monoclinic Nb2Ru (C2/m, monoclinic) was studied in r2SCAN, where its volume of the unit cell (Z = 2) equals 99.31 Å³.

Within rev-vdW-DF2, tetragonal NaBaAgSnS4 (I-4, tetragonal) is found to have a volume of the conventional unit cell (16 atoms) of 413.7 Å³ and a volume per atom of 25.85 Å³.

Within r2SCAN, BaFe2Se4 (I4/m) is found to have a volume of the conventional unit cell (14 atoms) of 365.3 Å³.

cubic CuPdNiIn (F-43m, cubic) was studied in PBE, where its unit cell volume equals 235.9 Å³, its number of formula units Z equals 4 and its volume per atom equals 14.74 Å³.

Within r2SCAN, rhombohedral InSiP (R3m, rhombohedral) is found to have a cell volume (hexagonal axes) of 426.6 Å³ and a number of formula units Z of 6.

LaSeO3F (P21/m) was studied in BEEF-vdW, where its volume of the conventional unit cell (12 atoms) equals 242.6 Å³.

Within rev-vdW-DF2, rhombohedral Ge2Sc2STe4 (R3m, rhombohedral) is found to have a conventional cell volume (hexagonal axes, Z = 3) of 740.2 Å³.

Within LDA, trigonal Pb2Ga2S5 (P-3m1, trigonal) is found to have a volume of the conventional unit cell (Z = 1) of 184.1 Å³.

hexagonal SrCu (P6_3/mmc, hexagonal) was studied in PBEsol, where its cell volume (8 atoms) equals 238.1 Å³.

Within HSE06, tetragonal Fe5Pt4Mn (P4/mmm, tetragonal) is found to have a unit-cell volume of 142.5 Å³ and a number of atoms in the cell of 10.

tetragonal Cu3Pd5 (I4/mmm, tetragonal) was studied in MACE-MPA-0 (machine-learned potential), where its volume of the unit cell equals 229.0 Å³, its number of atoms in the cell equals 16 and its volume per atom equals 14.31 Å³.

Rb2TcI4Br2 (I4/mmm) was studied in r2SCAN+rVV10, where its volume of the unit cell (Z = 2) equals 664.0 Å³.

Within r2SCAN, rhombohedral Zr2Cu8Be9 (R-3m, rhombohedral) is found to have a volume of the unit cell (hexagonal axes, Z = 3) of 622.4 Å³.

cubic AuSn (Pm-3m, cubic) was studied in PBE, where its unit-cell volume (2 atoms) equals 45.39 Å³.

triclinic CdBiAsO5 (P-1, triclinic) was studied in MACE-MPA-0 (machine-learned potential), where its volume of the unit cell equals 247.0 Å³ and its number of atoms in the cell equals 16.

monoclinic SnSe (C2/m, monoclinic) was studied in r2SCAN, where its unit cell volume equals 457.6 Å³ and its number of formula units Z equals 8.

Within r2SCAN, tetragonal AgCd2AlSe4 (I-42m, tetragonal) is found to have a conventional cell volume (Z = 2) of 426.4 Å³ and a volume per atom of 26.65 Å³.

rhombohedral MgZr2N (R-3m, rhombohedral) was studied in LDA, where its volume of the conventional unit cell (hexagonal axes, 12 atoms) equals 206.7 Å³ and its volume per atom equals 17.22 Å³.

rhombohedral AcMgGeI (R-3m, rhombohedral) was studied in r2SCAN+rVV10, where its conventional cell volume (hexagonal axes) equals 805.2 Å³, its number of formula units Z equals 6 and its volume per atom equals 33.55 Å³.

Within r2SCAN, tetragonal ZrH2 is found to have a cell volume V (6 atoms) of 54.95 Å³.

Within LDA, rock-salt CsBr (Fm-3m) is found to have a volume of the conventional unit cell (8 atoms) of 352.5 Å³.

orthorhombic AlB5As6 (Amm2, orthorhombic) was studied in LDA, where its unit cell volume equals 446.5 Å³, its number of atoms in the cell equals 24 and its volume per atom equals 18.60 Å³.

Within PBEsol, orthorhombic Mn2Fe2CoNi3 (Fmmm, orthorhombic) (remark: doubtful: the cells may differ in a second way, such as a distortion that only some of them made, so their differences needn't come from the stated change) is found to have a volume of the conventional unit cell (32 atoms) of 341.9 Å³.

Within PBEsol, rhombohedral Ga2Al2AsSb3 (R3m, rhombohedral) is found to have a conventional cell volume (hexagonal axes) of 657.6 Å³ and a number of formula units Z of 3.

Within LDA, hexagonal Sc2InTe (P6_3/mmc, hexagonal) is found to have a conventional cell volume (Z = 2) of 188.9 Å³.

tetragonal CaCdBe6S8 (P-42m, tetragonal) was studied in MACE-MPA-0 (machine-learned potential), where its unit cell volume (16 atoms) equals 282.6 Å³ and its volume per atom equals 17.66 Å³.

tetragonal KScHf2O6 (I-42m, tetragonal) was studied in SevenNet-0 (machine-learned potential), where its volume of the conventional unit cell (20 atoms) equals 255.9 Å³.

2H-CuInO2 was studied in MACE-MPA-0+D3(BJ) (machine-learned potential), where its unit cell volume (8 atoms) equals 112.3 Å³ and its volume per atom equals 14.04 Å³.

Within HSE06, trigonal Hf3GeSn2 (P3m1, trigonal) is found to have a unit cell volume (6 atoms) of 150.1 Å³ and a volume per atom of 25.02 Å³.

Within EAM (force field), Ti3Mo2Pt (P4/mmm) is found to have a unit cell volume of 98.50 Å³ and a number of formula units Z of 1.

Within r2SCAN, monoclinic Y4Ga2O9 (P2_1/c, monoclinic) is found to have a unit-cell volume of 841.2 Å³ and a number of atoms in the cell of 60.

Within r2SCAN, orthorhombic KBiHg2F8 (Pmmm, orthorhombic) is found to have a unit cell volume of 183.2 Å³ and a number of formula units Z of 1.